First-principles data

SnInAg2Sb2 [No. 160], [0001] axis strained uniaxially by -0.75% by AM05 -> density of electronic states g(E) within roughly 0.2 eV on either side of the Fermi level 0.402 states/eV per atom
ZnAu2LaSi [No. 119] by r2SCAN meta-GGA -> theoretical band gap with SOC 0.00 eV
Ni4Sc5Mg [No. 123], (110) slab, film 6.7 angstroms in thickness by SevenNet-0 (machine-learned potential) -> surface energy γ 1.13 J/m2
MnHfAs2O8 [No. 119] by HSE06 hybrid DFT -> electronic contribution to the dielectric constant 3.59, index of refraction 1.89, linear birefringence 0.133, sub-bandgap reflectance 0.095, electronic polarizability volume 15.5 Å³ per formula unit
Mg2CdO3 [P-3m1], at 300 K by r2SCAN meta-GGA -> lattice thermal conductivity κ_L 10 W/(m K), isotope-pure lattice thermal conductivity (LTC) 11 W/(m K), κ_L at 100 nm grain size 7.3 W/(m K), thermal diffusivity due to phonons 3.3 mm²/s, C_V 3.15 MJ/(m³ K), anharmonic linewidth/frequency (heat-capacity-weighted, %) 1.9
cubic Sc4C3(100)/cubic SrO(100) stack by r²SCAN+rVV10 -> work of separation per unit area 1.03 J/m2, minimum distance across the interface d_min 2.12 Å, interface dipole (ID) 2.03 eV
CrNb4Si3 [No. 140], (101) slab, Nb-terminated, with Si beneath by r2SCAN meta-GGA -> m_loc of the uppermost Cr sites 3.15 Bohr magnetons
glassy Al42.86O42.86N14.29 by HSE06 hybrid DFT (remark: a learned potential made the glass) -> theoretical E_g including band tails 4.57 eV
PtTi2Ge2 [No. 127] by GAM -> formation energy from the elements -0.57 eV/atom
Sn4ZnPt5Pd4Sc5 [No. 156], (02-27) slab by r2SCAN meta-GGA -> surface energy γ 1.32 J/m2
ordered Sn0.5Ge0.5P0.5As0.5 [No. 160] by DFT (PBEsol) -> density of electronic states g(E) within roughly 0.2 eV on either side of the Fermi level 0.346 states/eV per atom, Fermi-surface average of v_F 7.509 10⁵ m/s, elastic stiffness coefficient c11 71.62 GPa, elastic stiffness coefficient c12 101.3 GPa, elastic stiffness coefficient c13 17.38 GPa, elastic stiffness coefficient c33 46.80 GPa
TaZr3Mg2N6 [No. 12] by r2SCAN meta-GGA -> average Bader charge of Mg 1.73 e, average Bader charge of Zr 2.08 e, average Bader charge of Ta 2.27 e, average Bader charge of N -1.99 e
Ce5LaN6 [No. 12] by r2SCAN meta-GGA -> magnetization 0.19 T, spin polarization at the Fermi level 70 %
PuPa2SrO8 [No. 119] by r2SCAN meta-GGA -> volume 13.4 Å³ per atom
Ca4Mg3Cu [P4/mmm] by r2SCAN meta-GGA -> bare Drude plasma energy 5.18 eV, lowest bare plasma energy over all polarisations 5.00 eV, energy of the lowest plasmon mode 9.89 eV, −ε_1/ε_2 at 633 nm 0.89, opaque-surface solar absorptance α_sol 29 %, daylight transmission at 10 nm thickness 46 %
rhombohedral ZnTiO3(0001)/rhombohedral MgTiO3(0001) stack by r²SCAN+rVV10 -> work of separation per unit area 2.38 J/m2, minimum distance across the interface d_min 2.16 Å, interface dipole (ID) 0.557 eV
cadmium hafnate (CdHfO3) [No. 155], R3 ordered phase, 12% dissimilar pairs by HSE06 hybrid DFT -> total-energy difference E − E(ordered R-3) 176.7 meV atom⁻¹
Pd2NdSi [No. 62] by r2SCAN meta-GGA -> stiffness matrix element C44 35.8 GPa, stiffness matrix element C55 55.4 GPa, stiffness matrix element C66 33.8 GPa
Pd2CuS4 [No. 65] by r2SCAN meta-GGA -> imaginary part of the interband dielectric function at 3 eV 8.3, imaginary part of the interband dielectric function at 5 eV 3.5
Ag4Mg2Sr [No. 139] by r2SCAN meta-GGA -> formation energy from the elements -0.23 eV/atom
NiCoMo2 [No. 139] by SevenNet-0 (machine-learned potential) -> lowest optical-branch frequency at the BZ center (negative for an imaginary mode) 80.38 cm-1
BiLaO2Te [No. 107] by r2SCAN meta-GGA -> Pugh's ratio B/G 4.13, longitudinal sound velocity 3.46 km s⁻¹, shear sound velocity 1.48 km s⁻¹, v_m 1.67 km s⁻¹, T_D 179 K, κ_L,min 0.46 W/(m K)
ordered SnS0.2Se0.8 [No. 12] by DFT (PBEsol) -> G_Hill 32.03 GPa, aggregate Young's modulus Y (VRH) 80.88 GPa, Poisson's ratio (Voigt–Reuss–Hill average) 0.263, isotropic aggregate V_P 4.048 km s⁻¹, polycrystalline shear wave velocity 2.297 km s⁻¹, Debye temperature from elastic constants 257.5 K
La2PtCu4Ga3 [P-4m2] by r2SCAN meta-GGA -> imaginary part of the interband dielectric function at 3 eV 7.9, imaginary part of the interband dielectric function at 5 eV 7.0
PtSi on Si(001), with segregated B by r²SCAN with HSE06 band edges (remark: this method failed its lab check) -> electron Schottky barrier 0.89 eV, hole Schottky barrier 0.22 eV
Y2AgAsTe2 [No. 119] by r2SCAN meta-GGA -> lowest optical-branch frequency at the BZ center (negative for an imaginary mode) 22.77 cm-1
beta-beryllium oxide, evaluated at temperature T = 600 K by r2SCAN meta-GGA -> median MFP of heat-carrying phonons 30 nm, κ-weighted median phonon speed 6.4 km s⁻¹, κ-weighted median phonon relaxation time 4.4 ps
palmierite-type barium phosphate, (0001) slab, Ba-terminated, with 3 O beneath by r2SCAN meta-GGA -> surface energy γ 0.43 J/m2
Rh4Bi4O13 [No. 216] by r2SCAN meta-GGA -> formation energy from the elements -1.10 eV/atom
Zn2MgTeO6 [No. 15] by r2SCAN meta-GGA -> magnesium phonon band centre 313 cm-1, zinc phonon band centre 190 cm-1, tellurium phonon band centre 255 cm-1, oxygen phonon band centre 464 cm-1
AlGaBAs2P [No. 1] by HSE06 hybrid DFT -> theoretical bandgap energy 1.29 eV
RbK2CmV2O8 [No. 164] by r2SCAN meta-GGA -> abs(m_s) on Cm (SOC) 6.16 Bohr magnetons